DFT results

EAM (force field) predicts that FeCo3Pd in P21/m has a unit-cell volume (10 atoms) of 120.9 Å³.
revTPSS gives body-centered cubic Ba a unit cell volume of 123.0 Å³ and a number of atoms in the cell of 2.
MS1 gives Ga2AsSb in P3m1, no. 156 a cell volume V of 207.9 Å³, a number of formula units Z of 2 and a volume per atom of 25.98 Å³.
PBEsol gives SrAl in R-3m a volume of the conventional unit cell (hexagonal axes) of 428.8 Å³, a number of atoms in the cell of 12 and a volume per atom of 35.73 Å³.
PBE gives AlScTe2H2 in Pmm2, no. 25 a unit cell volume (Z = 1) of 108.5 Å³.
r²SCAN predicts that CsHf10RhZn3Bi4 in P4mm has a unit cell volume of 471.2 Å³, a number of atoms in the cell of 19 and a volume per atom of 24.80 Å³.
MACE-MPA-0 (machine-learned potential) predicts that rock-salt InSe has a volume of the unit cell (Z = 4) of 211.8 Å³.
PBEsol gives Ir2Cu3Al3 in P-62m a unit cell volume of 109.3 Å³ and a number of formula units Z of 1.